formula	space group	case	theory	remark	result
La₃SnO₆ (lanthanum tin oxide)	No. 36	holes	HSE06 + spin-orbit coupling	-	highest power factor over relaxation time (600 K) 0.27 ×10¹⁰ W/(m K² s); highest power factor over relaxation time (900 K) 0.088 ×10¹⁰ W/(m K² s)
Ba2SrZn6	P6/mmm	-	DFT (r2SCAN)	-	shear modulus 11.8 GPa; Young's modulus 31.7 GPa; Poisson ratio 0.34; density 5.11 g/cm³; hydrostatic bulk modulus 32.8 GPa; universal anisotropy index 0.21
ordered PbZr₀.₅Ti₀.₅O₃	No. 99	nitrogen-for-oxygen substitution (N_O), 4d position, fractional coordinates 0.26, 0.26, 0.35, optimal growth conditions for forming this defect	r²SCAN with HSE06 band edges	-	formation energy with Fermi level at valence band top (charge +2) 1.59 eV; formation energy with Fermi level at valence band top (charge 0) 3.63 eV; formation energy with Fermi level at valence band top (charge -1) 4.44 eV
FeClF	No. 131	-	r²SCAN+U	-	Neel temperature 41 K; mean field temperature 106 K; Curie Weiss temperature -113 K; magnon bandwidth 15 meV; fastest magnon speed 6.8 km/s
Ag₂HgGeTe₄	No. 82	cobalt-for-silver substitution (Co_Ag) (site 1 of 2), 1 of 8 replaced	r²SCAN+rVV10	doubtful: the run may have ended in a false, metastable or unconverged electronic or spin state	substitution energy 0.6 eV
amorphous Si-Mg-O-N (cation ratio Si:Mg = 91:9, N/(N+O) = 0.41)	-	-	r²SCAN+rVV10	a learned potential made the glass	density 2.718 g/cm³; Young's modulus 140.068 GPa; mean coordination of the cations 4.061; mean bond length 1.730 Å; formation energy -2.095 eV/atom
Y₂CoMnCSi₂	No. 8	-	DFT (r2SCAN)	-	volume 15 Å³/atom
PbCl2-type ThS2	Pnma	-	DFT (r2SCAN)	-	mean on site force constant (Th) 154 N/m; mean on site force constant (S) 110 N/m
HfPt₃Zn₂ intermetallic	No. 164	-	DFT (r2SCAN)	-	energy of formation -0.8 eV/atom
Ba₆As₃Br₂Cl	No. 164	-	r²SCAN+rVV10	-	hole mass (in the ab plane) 2.4 m_e; hole mass (along c) 12 m_e
Y₇ScO₁₂ (yttrium scandium oxide)	No. 15	holes	HSE06 + spin-orbit coupling	The holes are so heavy that they may hop rather than move in bands, which the calculation assumes	Seebeck coefficient at 600 K (doping 1e+18 per cm³) 806 μV/K; Seebeck coefficient at 600 K (doping 1e+19 per cm³) 608 μV/K; Seebeck coefficient at 600 K (doping 1e+20 per cm³) 409 μV/K; Seebeck coefficient at 600 K (doping 1e+21 per cm³) 209 μV/K
WCoPt₂ intermetallic	No. 139	-	DFT (r2SCAN)	-	interband ε2 (0.5 eV) 59; interband ε2 (0.75 eV) 48; interband ε2 (1 eV) 44; interband ε2 (1.25 eV) 37; interband ε2 (1.5 eV) 31; interband ε2 (2 eV) 30
Ta₄WGeB₂	No. 140	-	DFT (r2SCAN)	-	bulk modulus 266 GPa
V₂RhPd intermetallic	No. 123	-	DFT (r2SCAN)	-	bulk modulus 195 GPa
EuNiSi2	Cmcm	-	DFT (r2SCAN)	-	electrons per atom (filled shells, Eu 5d) 2.1; band centre from the Fermi level (filled shells, Eu 5d) -3.29 eV; electrons per atom (filled shells, Eu 4f) 6.7; band centre from the Fermi level (filled shells, Eu 4f) -0.42 eV; electrons per atom (filled shells, Ni 3d) 8.9; band centre from the Fermi level (filled shells, Ni 3d) -2.44 eV
Ag₄HgGe₂S₇	No. 9	-	DFT (r2SCAN)	signs depend on the cell's orientation	electrons' part of the Pockels coefficient (r33) 3.09 pm/V; electrons' part of the Pockels coefficient (r21) 2.63 pm/V; electrons' part of the Pockels coefficient (r62) 2.45 pm/V; electrons' part of the Pockels coefficient (r51) -1.98 pm/V; electrons' part of the Pockels coefficient (r13) -2.03 pm/V; electrons' part of the Pockels coefficient (r23) 0.28 pm/V